Calculated properties

[HSE] KEuO2 (R-3m, No. 166): conventional cell volume (hexagonal axes, 12 atoms) = 202.3 Å³, volume per atom = 16.86 Å³
[MS0] HfNiCuIn (F-43m, No. 216): conventional cell volume (Z = 4) = 243.6 Å³